DFT results

Task: estimate the MACE-MPA-0 (machine-learned potential) result for K2NaCrF6 (Fm-3m).
Answer: conventional cell volume (Z = 4) 611.5 Å³

Q: What does DFT-HSE06 give for Al8P5As3 (Amm2)?
A: The volume of the conventional unit cell is 684.5 Å³ and the number of atoms in the cell is 32.

Q: What does DFT-PBEsol give for Ni2NpGe2 (I4/mmm) (remark: not the ground state)?
A: The unit cell volume is 155.6 Å³ and the number of formula units Z is 2.

Task: estimate the DFT-HSE06 result for FeNiSmCaO6 (Pc).
Answer: conventional cell volume (20 atoms) 215.8 Å³

Task: estimate the PET-OMat-S+D3(BJ) (machine-learned potential) result for ZrS2 (R-3m).
Answer: volume of the unit cell (hexagonal axes, Z = 3) 200.8 Å³

Task: estimate the DFT-r2SCAN result for Al9Sr3Ba2 (R-3m).
Answer: conventional cell volume (hexagonal axes) 1109 Å³ and number of atoms in the cell 42

Task: estimate the PET-OMat-S (machine-learned potential) result for ZnHg4SeTe4 (R3m).
Answer: cell volume (hexagonal axes) 1026 Å³, number of formula units Z 3 and volume per atom 34.21 Å³

Q: What does optB86b-vdW give for GaCsCl4 (P2_1/m)?
A: The unit cell volume (12 atoms) is 368.5 Å³.

Task: estimate the PBE+D3(BJ) result for CaSn2ZnO4 (P4mm).
Answer: volume of the unit cell (Z = 1) 120.5 Å³ and volume per atom 15.06 Å³

Q: What does DFT-r2SCAN give for AlGa3Sb4 (Amm2)?
A: The conventional cell volume (16 atoms) is 463.9 Å³.

Q: What does SCAN+rVV10 give for ZrLaSi (P4/nmm)?
A: The conventional cell volume (6 atoms) is 148.9 Å³ and the volume per atom is 24.82 Å³.

Task: estimate the PET-MAD-S 1.6 (machine-learned potential) result for ZnRh (Pm-3m).
Answer: cell volume (2 atoms) 26.56 Å³ and volume per atom 13.28 Å³

Q: What does DFT-PBE give for Co2MnO5 (C2/c)?
A: The conventional cell volume (Z = 4) is 291.2 Å³ and the volume per atom is 9.100 Å³.

Task: estimate the r2SCAN+rVV10 result for NiPS3 (C2/m).
Answer: cell volume 370.2 Å³ and number of atoms in the cell 20

Task: estimate the r2SCAN+rVV10 result for Pb3In3Cu4Ti6 (Amm2).
Answer: conventional cell volume 564.6 Å³, number of formula units Z 2 and volume per atom 17.64 Å³

Q: What does DFT-r2SCAN give for LiBeGa3As4 (I222)?
A: The conventional cell volume (Z = 2) is 355.5 Å³ and the volume per atom is 19.75 Å³.

Q: What does r2SCAN+rVV10 give for NaSbSe2 (R-3m)?
A: The unit cell volume (hexagonal axes) is 304.4 Å³ and the number of formula units Z is 3.

Task: estimate the SCAN+rVV10 result for TaNi6Zn (P-6m2).
Answer: unit cell volume (Z = 1) 90.32 Å³

Q: What does DFT-PBE give for AlInSb2 (P3m1)?
A: The volume of the unit cell is 132.8 Å³ and the number of atoms in the cell is 4.

Task: estimate the SevenNet-l3i5 (machine-learned potential) result for ilmenite-type MnNaCl3.
Answer: unit-cell volume (hexagonal axes, 30 atoms) 719.4 Å³ and volume per atom 23.98 Å³

Q: What does DFT-PBEsol give for Sr5Sb4O15 (P-3m1)?
A: The cell volume is 319.5 Å³ and the number of atoms in the cell is 24.

Q: What does DFT-r2SCAN give for CePS (Pnma)?
A: The unit cell volume (24 atoms) is 535.7 Å³.

Task: estimate the r2SCAN+rVV10 result for SnPbTe2 (P4/nmm).
Answer: unit cell volume 264.0 Å³ and number of formula units Z 2

Task: estimate the DFT-PBEsol result for Ge2SeTe (I-42d).
Answer: unit cell volume 459.5 Å³ and number of atoms in the cell 16

Task: estimate the PET-MAD-S 1.6 (machine-learned potential) result for PtCu3RuTa (R3m).
Answer: conventional cell volume (hexagonal axes) 241.3 Å³, number of atoms in the cell 18 and volume per atom 13.41 Å³

Q: What does DFT-HSE06 give for VCdMgO4 (Cm)?
A: The unit cell volume is 171.3 Å³, the number of atoms in the cell is 14 and the volume per atom is 12.24 Å³.

Task: estimate the DFT-PBEsol result for Cu5SrTe6 (C2/m).
Answer: cell volume 580.1 Å³, number of atoms in the cell 24 and volume per atom 24.17 Å³

Q: What does r2SCAN+rVV10 give for NbCuCs2Te4 (Fddd)?
A: The cell volume V (64 atoms) is 2485 Å³.

Q: What does DFT-PBEsol give for WPbNa6O8 (P2)?
A: The unit cell volume (16 atoms) is 201.9 Å³.

Task: estimate the r2SCAN+rVV10 result for Sr2Sb2O2Se3 (C2/m).
Answer: unit cell volume 421.7 Å³ and number of formula units Z 2

Task: estimate the DFT-r2SCAN result for MoCa (P4/nmm).
Answer: unit-cell volume 2342 Å³ and number of formula units Z 40

Task: estimate the DFT-r2SCAN result for InIrSc2 (Fm-3m).
Answer: unit cell volume 305.1 Å³, number of formula units Z 4 and volume per atom 19.07 Å³